Simulation summary

SevenNet-l3i5 (machine-learned potential) gives CuCdInS3 (Cm) a softest optical mode frequency at q = 0 (negative if unstable) of 53.54 cm⁻¹.

r2SCAN+U gives TaV2MoO6 (R3) an O 2p orbital occupancy per atom of 5.0 and a centre of gravity of the occupied O 2p states with respect to the top of the valence band of -5.40 eV.

r2SCAN+rVV10 predicts that C12H19Cl2N3OPd (P-1) has an average Bader volume of N of 13.1 Å^3, an average Bader volume of H of 6.2 Å^3, an average Bader volume of Pd of 18.7 Å^3, an average Bader volume of C of 8.7 Å^3, an average Bader volume of O of 16.1 Å^3 and an average Bader volume of Cl of 32.5 Å^3.

r2SCAN+U gives Li2PuCl6 (P42/mnm) an average Bader volume of Li of 3.8 Å^3, an average Bader volume of Pu of 18.1 Å^3 and an average Bader volume of Cl of 32.0 Å^3.

r2SCAN+rVV10 predicts that CoNb2Se4S2 (C2/m) has an orbital-resolved DOS at EF for Co 3d (eV⁻¹ per Co atom) of 0.31, an orbital-resolved DOS at EF for Nb 4d (eV⁻¹ per Nb atom) of 0.12, an orbital-resolved DOS at EF for Se 4p (eV⁻¹ per Se atom) of 0.079 and an orbital-resolved DOS at EF for S 3p (eV⁻¹ per S atom) of 0.052.

r2SCAN gives Al6As5Sb (P-4m2) a softest optical mode frequency at q = 0 (negative if unstable) of 58.90 cm⁻¹, a Tr(κL)/3 at 300 K of 48.88 W/mK, a basal-plane (⊥ c) lattice thermal conductivity at T = 300 K of 57.52 W/mK, a κL along the c axis at 300 K of 31.62 W/mK and a κl,avg (300 K, no isotope scattering) of 49.38 W/mK.

r2SCAN+rVV10 predicts that Pmn21 Cu2CdSiSe4 (010) with a P63/mmc Hf (10-10) overlayer, lattice match 4 (remark: this method failed a lab check: work of separation) has a W_sep of 2.58 J/m2.

r2SCAN gives NiV2S4 (C2/m) a net spin moment of 0.3 Bohr magnetons per atom.

r2SCAN shifted to the HSE06 gap predicts that Cs3Ca(AsO4)2 (C2/m) has a threshold energy for direct absorption of 10 per micrometer of 1.52 eV and an ideal PCE at 0.5 μm absorber thickness (direct transitions only) of 29.0 %.

r2SCAN+U shifted to the HSE06 gap gives CrSiO3 (C2/c) a 589 nm refractive index along an indicatrix axis inclined at 16° to a of 1.74, a RI at 589 nm (along b) of 1.75 and a refractive index at 38° from [001] at a wavelength of 589 nm of 1.79.

LDA predicts that TiW2Mn (P4/nmm) has an electronic density of states near the Fermi level (within about 0.4 eV) of 0.612 states/eV per atom.

r2SCAN+DMFT at 600 K with a fixed double counting, paramagnetic predicts that MnCoB (Fmmm) has a gap in the paramagnetic DMFT spectral function of 0.0 eV, a largest DMFT instantaneous on-site magnetic moment (z component) of 2.14 μ_B and a maximum single-axis long-lived local moment of the paramagnetic phase from DMFT of 0.93 μ_B.

r2SCAN gives CmSiS3 (P21/c) a M_tot of 7 μB per formula unit and a saturation magnetisation μ_0M_s of 0.74 T.

r2SCAN gives Ca5Ni (Pnma) an average net Bader charge per Ca atom of 0.80 e and an average net Bader charge per Ni atom of -3.54 e.

r2SCAN gives Li4CaN2 (I41/amd) a hull distance of 0.0 meV atom⁻¹, a cohesion energy of 3.15 eV atom⁻¹ and a ρ_calc of 1.78 g/cm^3.

r2SCAN+rVV10 with HSE06 band edges predicts that Sb vacancy in Sr3AlSb3 (Cmce) (site 16g at 0.16 0.21 0.62, in the growth that favours it most) (remark: further charges may be stable) has an E_form (EF at midgap) of 1.71 eV.

r2SCAN predicts that BaAgSn2 (Cmcm) has a mean imaginary dielectric constant ε₂ due to interband transitions at wavelengths of 800 to 2500 nm of 18.

r2SCAN gives BaGa4Sb2O12 (I4/m) a density-of-states mass of conduction electrons of 0.32 m_e, an effective conduction band density of states (300 K) of 4.6e+18 cm^-3, an energy distance from the lowest conduction band to the next of 1.90 eV, an effective mass (holes) of 2.9 m_e, a valence-band density-of-states effective mass of 2.6 m_e and a 300 K effective density of valence-band states NV of 1.1e+20 cm^-3.

r2SCAN with HSE06 band edges predicts that a substitutional Br impurity at the S site in FePS (P21/c) has a transition level ε(1+/0) measured from the VBM of 0.78 eV and a transition level ε(1+/0) measured down from the CBM of 0.42 eV.

r2SCAN+rVV10 gives TlNpI6 (C2/m) an electron effective mass along the a axis of 2.1 m_e, an effective electron mass in the b direction of 3.5 m_e and an electron effective mass perpendicular to the ab plane of 31 m_e.

r2SCAN predicts that epsilon-vanadyl phosphate (Cc) has an elastic stiffness C44 of 24.8 GPa, an elastic stiffness C55 of 62.9 GPa, an elastic stiffness C66 of 68.9 GPa, an elastic stiffness C15 of -57.6 GPa, an elastic stiffness C25 of -4.0 GPa and an elastic stiffness C35 of -37.9 GPa.

r2SCAN gives CaZnIn3 (I4mm) an average Bader volume of Ca of 16.5 Å^3, an average Bader volume of Zn of 21.7 Å^3 and an average Bader volume of In of 28.5 Å^3.

r2SCAN with HSE06 band edges predicts that O vacancy in alpha-GaPO4 (P3121) (site 6c at 0.09 0.68 0.27) (remark: further charges may be stable) has a transition level ε(2+/0) measured from the VBM of 2.52 eV and a transition level ε(2+/0) measured down from the CBM of 4.16 eV.

r2SCAN predicts that the (10-10) surface plane of SrGa12O19 (strontium hexagallate) (P63/mmc) (terminated by Sr (out of SrGa6O2), with O, half a layer of O, Ga6O2 (out of SrGa6O2) and 2 O beneath, from the bulk band edges) has a surface ionization potential of 6.8 eV.